First-principles data

amorphous Ge27Si24Se26Te23 by r2SCAN with HSE06's shift (remark: a learned potential made the glass) => refractive index at 1550 nm 3.373
amorphous Ge<sub>20</sub>Sb<sub>13</sub>Te<sub>67</sub> (at.%) by r2SCAN with HSE06's shift (remark: a learned potential made the glass) => refractive index at 1550 nm 5.012
amorphous Ge13Te52S35 by r2SCAN with HSE06's shift (remark: a learned potential made the glass) => refractive index at 1550 nm 3.472
amorphous P<sub>11</sub>Se<sub>89</sub> (at.%) by r2SCAN with HSE06's shift (remark: a learned potential made the glass) => refractive index at 1550 nm 2.643